We ran r²SCAN+rVV10 on nickel monoaluminide (110) with a beryllium(10-11) overlayer and found that its ideal work of separation (W_sep) is 3.39 J m⁻², its shortest film–substrate distance is 2.12 Å and its Φ(Be) − Φ(NiAl) is 0.294 eV.
We ran r²SCAN+SOC on the (10-10) surface of PdPtSb2 in P-3m1 (3.6 Å film) and found that its near-Fermi-level density of states (DOS, window half-width ≈ 0.2 eV) is 0.912 states/eV per atom.
When AlCuPd2 in Cmmm is calculated with PET-OMat-S (machine-learned potential), the bulk elastic modulus is 154 GPa.
When Mn3AgAl4 in Pmmm (on the lattice of Mn3CuAl4) is calculated with DFT (PBEsol), the total magnetic moment per atom is 0.57 μ_B/atom.
We ran r²SCAN+rVV10 on MnSn2Te4 in C2/m and found that its phonon cut-off frequency ν_max is 188 cm-1, its phonon band center is 95 cm-1, its Debye temp. (from avg. phonon frequency) is 182 K, its largest phonon band gap is 8 cm-1, its ZPE is 17.7 meV/atom and its isochoric specific heat capacity (298 K) is 0.213 J g⁻¹ K⁻¹.
When Fe2Ge2La2N in C2/m is calculated with r2SCAN meta-GGA, the C44 is 67.3 GPa, the C55 is 36.5 GPa, the C66 is 48.9 GPa, the C15 is -4.4 GPa, the C25 is 6.9 GPa and the C35 is -23.4 GPa.
We ran DD-RSH-CAM on a nitrogen antisite on the sulfur site (N_{S}) in C2CaN2S2 in C2/c and found that its (+/0) donor level above the valence band is 1.38 eV, its (+/0) donor level below the conduction band is 4.55 eV, its (0/-) acceptor level above the valence band is 2.33 eV and its (0/-) acceptor level below the conduction band is 3.60 eV.
When cobalt substituting for silicon (Co_{Si}) in 6H-CSi in P63mc (Wyckoff position 2b at (1/3, 2/3, 0.17), growth conditions that minimize the defect formation energy) is calculated with r²SCAN with HSE06 band edges, the formation energy (charge +1, Fermi level at VBM) is 2.43 eV, the formation energy (charge 0, Fermi level at VBM) is 3.77 eV, the formation energy (charge -1, Fermi level at VBM) is 5.58 eV and the formation energy (charge -2, Fermi level at VBM) is 7.86 eV.
We ran HSE06 hybrid DFT on As5B2In3 in I-4m2 (remark: doubtful: it includes the strain energy of another functional's geometry) and found that its formation energy is 0.04 eV atom⁻¹.
We ran r2SCAN meta-GGA on AlGa2Hf in I4/mmm and found that its theoretical density is 8.569 g/cm3, its mean nearest-neighbour (NN) spacing is 2.754 Å, its cell parameter a is 3.895 Å, its lattice parameter c is 8.811 Å and its average distance from the Hf site to its 12 nearest neighbors is 2.878 Å.
When rubidium oxide (100) with a cubic niobium nitride (100) overlayer is calculated with r²SCAN+rVV10, the shortest film–substrate distance is 3.13 Å and the potential step due to the interface dipole is 1.69 eV.
When Mo3Si on amorphous HfO2 is calculated with r²SCAN with HSE06 band edges (remark: a learned potential made the glass; doubtful), the p-type SBH is 4.008 eV.